formula  symmetry  theory  result
C15H13FO2  P-1  r2SCAN+rVV10  hull distance 204 meV atom⁻¹; cohesive energy per atom 5.12 eV per atom; D_calc 1.47 g/cm³
Yb2HgO4  C2/m  DFT-r2SCAN  hull distance 10 meV atom⁻¹; cohesive energy per atom 4.85 eV per atom; D_calc 10.22 g/cm³; ΔEf with SOC -2.622 eV per atom
Cs2RbMg3H9  R-3m  DFT-r2SCAN  hull distance 4 meV atom⁻¹; cohesive energy per atom 2.22 eV per atom; D_calc 2.97 g/cm³